First-principles data

Compound; Space group; Theory; Remark; Result
MoSeTe; #156; LDA; -; unit cell volume (12 atoms) 265.6 Å³
CuVMoI6; #43; r2SCAN+U+rVV10; -; unit cell volume (Z = 8) 2503 Å³
LiScZrO4; #95; r2SCAN; -; "unit cell volume (Z = 4) 343.8 Å³; volume per atom 12.28 Å³"
Ga5InN6; #8; PET-MAD-S 1.6 (machine-learned potential); -; "unit cell volume 288.4 Å³; number of formula units Z 2"
Rb4TeHI; #107; HSE06; -; "unit cell volume 584.3 Å³; number of formula units Z 2"
AlIn3N4; #221; PET-OMat-S (machine-learned potential); -; "unit cell volume 96.81 Å³; number of formula units Z 1"
Li8Fe4O11; #1; r2SCAN; -; "unit cell volume 208.8 Å³; number of atoms in the cell 23; volume per atom 9.080 Å³"
Na2CdSnS4; #82; LDA; -; "unit cell volume 405.5 Å³; number of atoms in the cell 16"
iron(II) titanate; #9; r2SCAN+U; -; "unit cell volume 428.8 Å³; number of formula units Z 8"
VMnCo3Si; #160; r2SCAN; -; "unit cell volume (hexagonal axes) 215.1 Å³; number of atoms in the cell 18; volume per atom 11.95 Å³"
tantalum pentoxide; #55; MACE-MPA-0 (machine-learned potential); doubtful: it relaxed to a cell whose proportions differ from the given one's by over 8%; "unit cell volume 243.2 Å³; number of formula units Z 2; volume per atom 17.37 Å³"
KH2N; #138; PBE+D3(BJ); -; "unit cell volume (Z = 4) 199.8 Å³; volume per atom 12.49 Å³"
CSi2O6; #21; r2SCAN; -; unit cell volume (Z = 2) 206.9 Å³
MnNi6Al; #123; r2SCAN; -; "unit cell volume (Z = 1) 88.40 Å³; volume per atom 11.05 Å³"
HfAuIn; #187; MACE-MPA-0 (machine-learned potential); -; "unit cell volume (3 atoms) 60.70 Å³; volume per atom 20.23 Å³"
Al4InN5; #71; PET-OMat-S (machine-learned potential); -; "unit cell volume 188.0 Å³; number of formula units Z 2"
Na3LiZn2S4; #44; PBEsol; -; "unit cell volume 388.5 Å³; number of formula units Z 2"
W4S3Se5; P3m1; r2SCAN+rVV10; -; "unit cell volume 236.9 Å³; number of atoms in the cell 12"
Hf3TiCN2; #107; HSEsol; -; unit cell volume (Z = 2) 177.6 Å³
Sn2PbSi5; #8; r2SCAN; -; "unit cell volume 410.3 Å³; number of atoms in the cell 16"
copper(I) telluride; #63; SevenNet-l3i5 (machine-learned potential); -; "unit cell volume 255.0 Å³; number of atoms in the cell 12"
magnesium molybdate; #2; r2SCAN; -; unit cell volume (12 atoms) 130.8 Å³
HgZn3S3Te; #8; r2SCAN; -; "unit cell volume 369.9 Å³; number of formula units Z 2"
TaAg3; #221; AM05; -; unit cell volume (Z = 1) 68.38 Å³